Compound	Space group	Theory	Result
Mo2Ni3P	No. 194	GGA-PBEsol	conventional cell volume (Z = 2) 139.8 Å³; volume per atom 11.65 Å³
TiNbRu	No. 107	r²SCAN+SOC	conventional cell volume 94.76 Å³; number of atoms in the cell 6
Mg5CoS6	No. 12	GGA-PBEsol	conventional cell volume (24 atoms) 402.6 Å³
antimony oxybromide	No. 129	vdW-DF-cx	conventional cell volume (Z = 2) 119.0 Å³